Calculated properties

formula	symmetry	case	theory	remark	result
Fe₁₄AlSn	Cmmm	-	PBEsol+DMFT	-	maximum dynamically screened moment of a d shell in the paramagnetic state 2.133 μB; maximum equal-time d-shell moment 2.496 μB
1T-TiSe2	P-3m1	+1.2% uniaxial strain along [11-20]	PBEsol+DMFT	-	maximum dynamically screened moment of a d shell in the paramagnetic state 0.059 μB; maximum equal-time d-shell moment 1.468 μB; quasiparticle mass enhancement 1/Z 1.093
Rh₆CuNiAl₄	I4/mmm	ε_biax = +2.4% in the (001) plane, all other strains zero	PBEsol+DMFT	-	maximum dynamically screened moment of a d shell in the paramagnetic state 0.828 μB; maximum equal-time d-shell moment 1.161 μB
NiCuCl6	R-3	-	PBEsol+DMFT	-	maximum dynamically screened moment of a d shell in the paramagnetic state 0.106 μB; maximum equal-time d-shell moment 1.255 μB; quasiparticle mass enhancement 1/Z 1.034
CoAu₂Ni₂	I4mm	-	PBEsol+DMFT	-	maximum dynamically screened moment of a d shell in the paramagnetic state 1.511 μB; maximum equal-time d-shell moment 1.813 μB
MoFe₂Al	Fm3̄m	lead dopant on a molybdenum site, 1-in-8 replacement	PBEsol+DMFT	not the ground state	maximum dynamically screened moment of a d shell in the paramagnetic state 0.570 μB; maximum equal-time d-shell moment 1.778 μB
B19 MoIr	Pmma	-	PBEsol+DMFT	-	maximum dynamically screened moment of a d shell in the paramagnetic state 0.100 μB; maximum equal-time d-shell moment 1.763 μB; quasiparticle mass enhancement 1/Z 1.074
NbVI6	P-31m	+1.5% uniaxial strain along [11-20]	PBEsol+DMFT	-	maximum dynamically screened moment of a d shell in the paramagnetic state 2.853 μB; maximum equal-time d-shell moment 3.049 μB
Cs₂MnCl₅Br	I4mm	-	PBEsol+DMFT	-	maximum dynamically screened moment of a d shell in the paramagnetic state 3.275 μB; maximum equal-time d-shell moment 3.483 μB
Mn6Al5Ge	Cmmm	-	PBEsol+DMFT	-	maximum dynamically screened moment of a d shell in the paramagnetic state 1.997 μB; maximum equal-time d-shell moment 2.595 μB
NaCaCoH₆	F4̄3m	-	PBEsol+DMFT	-	maximum dynamically screened moment of a d shell in the paramagnetic state 0.037 μB; maximum equal-time d-shell moment 1.182 μB
HfMnAg	I4mm	-	PBEsol+DMFT	-	maximum dynamically screened moment of a d shell in the paramagnetic state 2.727 μB; maximum equal-time d-shell moment 3.095 μB